{"compound": "CrTa3S6", "space_group": "P6_322", "method": "r2SCAN meta-GGA", "normalized volume derivative of the magnetic moment, (V/M)(dM/dV)": 1.20, "bulk modulus −V(∂P/∂V) [GPa]": 87.7}
{"compound": "hexagonal La2O3", "space_group": "P-3m1", "system": "defect pair of N incorporated on the O sublattice and Zr incorporated on the La sublattice", "method": "r2SCAN meta-GGA", "metastable charge-state transition level (4+/3+) referenced to the VBM [eV]": 0.81, "metastable charge-state transition level (3+/2+) referenced to the VBM [eV]": 1.33, "metastable charge-state transition level (2+/+) referenced to the VBM [eV]": 1.27, "metastable charge-state transition level (+/0) referenced to the VBM [eV]": 1.23, "metastable acceptor ionization energy (0/−) [eV]": 4.14, "metastable charge-state transition level (−/2−) referenced to the VBM [eV]": 4.19}
{"compound": "ordered CrSe0.5S1.5", "space_group": "P3m1", "method": "r2SCAN+rVV10", "me* [m₀]": 3.80}
{"compound": "SrSn4Se2S3", "space_group": "Immm", "method": "HSE06 hybrid DFT", "computed smallest valence-to-conduction band gap at the same k-point [eV]": 0.550}
{"compound": "Ti5Si3(0001)/Si0.5Ge0.5(111) interface", "method": "HSE06 hybrid DFT", "remark": "an idealized interface; the same calculation in r2SCAN failed its lab check", "electron SBH [eV]": 0.62, "ΦBp [eV]": 0.30}
{"compound": "Sc20Zr7N26", "space_group": "R-3m", "method": "r2SCAN meta-GGA", "smallest principal plasma frequency ħω_p [eV]": 3.57, "intermediate principal plasma energy normalized to the largest": 0.92, "solar absorptance of a flat surface [%]": 50, "daylight transmittance at a film thickness of 200 nm [%]": 8, "negative of the ratio of the real to the imaginary part of the permittivity at 555 nm": 0.00, "reflectance R at λ = 555 nm [%]": 8}
{"compound": "Rb3NpSb3Se8", "space_group": "R-3m", "method": "r2SCAN+rVV10", "minimum Np–Se interatomic distance [Å]": 2.83, "minimum Sb–Se interatomic distance [Å]": 2.88, "minimum Rb–Se interatomic distance [Å]": 3.41}
{"compound": "MgInCrO4", "space_group": "P4122", "method": "r2SCAN+U", "average self-force constant of Mg [N/m]": 173, "average self-force constant of In [N/m]": 300, "average self-force constant of Cr [N/m]": 363, "average self-force constant of O [N/m]": 210}
{"compound": "SrLaFeTiO6", "space_group": "F-43m", "method": "r2SCAN+U", "E_hull [meV per atom]": 43, "ρ_calc [g/cm3]": 5.87}
{"compound": "dhcp La", "space_group": "P6_3/mmc", "method": "optB88-vdW", "unit-cell edge length a [Å]": 3.727, "length of lattice vector c [Å]": 11.924, "measured": "a = 3.75 Å (hexagonal)"}
{"compound": "Rh2Te", "space_group": "P-62m", "method": "r2SCAN meta-GGA", "electronic density of states at the Fermi level N(EF) [per eV per atom]": 0.38}
{"compound": "Rb3ZrSb2Te6", "space_group": "C2/m", "method": "r2SCAN+rVV10", "DOS at EF with SOC [per eV per atom]": 0.21}
{"compound": "BeCdSi2P4", "space_group": "I-4", "system": "H interstitial defect", "method": "r2SCAN with HSE06 band edges", "charge-state transition level (+/−) referenced to the VBM [eV]": 1.39, "charge-state transition level (+/−) under the CBM [eV]": 0.66}
{"compound": "PrBr2Cl", "space_group": "P2_1/m", "method": "r2SCAN+rVV10", "volume per atom [Å3/atom]": 28.5}
{"compound": "Rh2AgZn3", "space_group": "P4/mmm", "method": "DFT-LDA", "computed energy gap [eV]": 0.00}
{"compound": "Nb2WO6", "space_group": "P4_2/mnm", "method": "r2SCAN+U", "electron effective mass in the ab plane [m₀]": 0.99, "electron effective mass along c [m₀]": 1.3}